Calculations on Cu at infinite dilution in tetragonal Hf4TaN4 [I4/m] with r2SCAN meta-GGA yield a solution energy of Cu of 2.38 eV, a ΔH_sol(Cu) at saturation of 2.45 eV, a volume change per Cu solute atom of -0.6 Å^3 and an excess of the dissolution enthalpy at saturation over its element-referenced value of 0.07 eV.